Computed values

[DFT (LDA)] fluorite-type PtSn2 (space group Fm-3m): unit-cell volume = 264.7 Å³, number of atoms in the cell = 12
[DFT-HSE06] In3Pt3Sc2Zr (space group Amm2): volume of the conventional unit cell = 347.4 Å³, number of formula units Z = 2, volume per atom = 19.30 Å³
[DFT-PBE] AlHg3 (space group I4/mmm): cell volume V = 191.4 Å³, number of formula units Z = 2
[DFT-PBE] BaO6SrZr2 (space group Pmm2): conventional cell volume = 148.4 Å³, number of atoms in the cell = 10, volume per atom = 14.84 Å³